First-principles data

r2SCAN meta-GGA predicts that Ti3S (I-4) has an E$_{hull}$ of 24 meV/atom, a cohesive energy E$_{c}$ of 5.15 eV per atom, a N(E$_{F}$) of 0.83 per eV per atom, a bare Sommerfeld coefficient of 7.88 mJ/(mol K²) and a density of 4.88 g/cm^3.
r2SCAN meta-GGA predicts that orthorhombic CaGeNiSi (Cmcm) has an E$_{hull}$ of 0.0 meV/atom, a cohesive energy E$_{c}$ of 4.45 eV per atom, a N(E$_{F}$) of 0.38 per eV per atom, a bare Sommerfeld coefficient of 3.56 mJ/(mol K²) and a density of 4.80 g/cm^3.
r2SCAN meta-GGA gives monoclinic Au$_{4}$BaLa$_{3}$ (Pm) an E$_{hull}$ of 36 meV/atom, a cohesive energy E$_{c}$ of 4.28 eV per atom, a N(E$_{F}$) of 0.91 per eV per atom, a bare Sommerfeld coefficient of 17.12 mJ/(mol K²), a density of 9.68 g/cm^3 and a formation enthalpy with spin-orbit coupling of -0.855 eV per atom.
r²SCAN+rVV10 predicts that monoclinic AgCdInS$_{3}$ (Cm) has a vibrational entropy S$_{vib}$ at T = 50 K of 46.2 J/(mol K), a vibrational entropy S$_{vib}$ at T = 100 K of 96.6 J/(mol K), a vibrational entropy S$_{vib}$ at T = 200 K of 172.8 J/(mol K), a vibrational entropy S$_{vib}$ at T = 298 K of 226.2 J/(mol K), a vibrational entropy S$_{vib}$ at T = 600 K of 326.4 J/(mol K) and a vibrational entropy S$_{vib}$ at T = 1000 K of 402.0 J/(mol K).
r²SCAN+rVV10 gives rhombohedral Ba$_{8}$IrPt$_{3}$ (R$\bar{3}$m) an E$_{hull}$ of 21 meV/atom, a cohesive energy E$_{c}$ of 4.19 eV per atom, a N(E$_{F}$) of 0.47 per eV per atom, a bare Sommerfeld coefficient of 13.3 mJ/(mol K²), a density of 5.94 g/cm^3 and a formation enthalpy with spin-orbit coupling of -0.490 eV per atom.
r2SCAN meta-GGA predicts that tetragonal Ni$_{2}$P$_{2}$Sm (I4/mmm) has an E$_{hull}$ of 0.0 meV/atom, a N(E$_{F}$) of 0.33 per eV per atom, a bare Sommerfeld coefficient of 3.90 mJ/(mol K²) and a density of 7.62 g/cm^3.
r²SCAN+rVV10 gives monoclinic AgAuSe (P2$_{1}$) a heat capacity at 50 K and constant volume of 39.9 J/(mol K), a heat capacity at 100 K and constant volume of 59.7 J/(mol K), a heat capacity at 200 K and constant volume of 70.2 J/(mol K), a heat capacity at 298 K and constant volume of 72.6 J/(mol K), a heat capacity at 600 K and constant volume of 74.4 J/(mol K) and a heat capacity at 1000 K and constant volume of 74.7 J/(mol K).
r2SCAN meta-GGA predicts that CaMg2Au2 (I4/mmm) has an E$_{hull}$ of 13 meV/atom, a cohesive energy E$_{c}$ of 3.12 eV per atom, a N(E$_{F}$) of 0.41 per eV per atom, a bare Sommerfeld coefficient of 4.85 mJ/(mol K²), a density of 7.21 g/cm^3 and a formation enthalpy with spin-orbit coupling of -0.665 eV per atom.
r²SCAN+U predicts that double perovskite La$_{2}$NiO$_{6}$Ti has a heat capacity at 50 K and constant volume of 33 J/(mol K), a heat capacity at 100 K and constant volume of 87 J/(mol K), a heat capacity at 200 K and constant volume of 164 J/(mol K), a heat capacity at 298 K and constant volume of 201 J/(mol K), a heat capacity at 600 K and constant volume of 235 J/(mol K) and a heat capacity at 1000 K and constant volume of 244 J/(mol K).
r2SCAN meta-GGA gives PdAg2Au3 (Fddd) an E$_{hull}$ of 15 meV/atom, a cohesive energy E$_{c}$ of 3.44 eV per atom, a N(E$_{F}$) of 0.26 per eV per atom, a bare Sommerfeld coefficient of 3.66 mJ/(mol K²), a density of 14.91 g/cm^3 and a formation enthalpy with spin-orbit coupling of -0.094 eV per atom.
PBEsol+DMFT predicts that hexagonal InNi$_{3}$Sn$_{2}$ (P6/mmm) (+1.5% biaxial strain in the (0001) plane) has a Sommerfeld coefficient γ of 5.316 mJ/(mol K²).
r²SCAN+rVV10 gives monoclinic CuSb$_{3}$Sn$_{2}$ (Cc) an E$_{hull}$ of 39 meV/atom, a cohesive energy E$_{c}$ of 3.21 eV per atom, a N(E$_{F}$) of 0.05 per eV per atom, a bare Sommerfeld coefficient of 0.78 mJ/(mol K²), a density of 5.90 g/cm^3 and a formation enthalpy with spin-orbit coupling of 0.030 eV per atom.
r²SCAN+rVV10 gives amorphous Si79Ca21 oxide (remark: a learned potential made the glass) a vibrational entropy S$_{vib}$ at 300 K of 1.85 k_B per atom and a ZPVE of 97.1 meV/atom.
r2SCAN meta-GGA gives cubic Ag$_{2}$O$_{7}$Ru$_{2}$ (Fd$\bar{3}$m) an E$_{hull}$ of 0.0 meV/atom, a cohesive energy E$_{c}$ of 4.21 eV per atom, a N(E$_{F}$) of 0.30 per eV per atom, a bare Sommerfeld coefficient of 7.7 mJ/(mol K²) and a density of 6.86 g/cm^3.
PBEsol+DMFT predicts that monoclinic CrIr$_{6}$Ru$_{2}$ (C2/m) (+1.6% biaxial strain in the (001) plane) has a Sommerfeld coefficient γ of 22.050 mJ/(mol K²).
r²SCAN+rVV10 gives Y5SbTe5 (C2/m) an E$_{hull}$ of 0.0 meV/atom, a cohesive energy E$_{c}$ of 5.00 eV per atom, a N(E$_{F}$) of 0.32 per eV per atom, a bare Sommerfeld coefficient of 8.2 mJ/(mol K²), a density of 5.80 g/cm^3 and a formation enthalpy with spin-orbit coupling of -1.622 eV per atom.